Simulation summary

Compound; Symmetry; Theory; Result
monoclinic Cd10SSe9; Cm; DFT-PBEsol; "volume of the conventional unit cell 1110 Å³; number of atoms in the cell 40"
orthorhombic TaRhS4; Pmn21; r²SCAN+rVV10; volume of the conventional unit cell (Z = 4) 463.2 Å³
tetragonal Hf2Ag; I4/mmm; DFT-PBE; "volume of the conventional unit cell 124.4 Å³; number of atoms in the cell 6"
hexagonal Ta4AuC2P; P-6m2; DFT-r2SCAN; "volume of the conventional unit cell 113.0 Å³; number of atoms in the cell 8; volume per atom 14.13 Å³"
cubic ScI2; Fm-3m; DFT-r2SCAN; volume of the conventional unit cell (Z = 4) 403.8 Å³
cubic Ba2UMoO6; Fm-3m; r²SCAN+U; volume of the conventional unit cell (Z = 4) 618.0 Å³
triclinic Mg4FeO5; P-1; r²SCAN+U; volume of the conventional unit cell (10 atoms) 94.90 Å³
orthorhombic La3InO6; Cmc21; r²SCAN+rVV10; "volume of the conventional unit cell 651.2 Å³; number of formula units Z 4; volume per atom 16.28 Å³"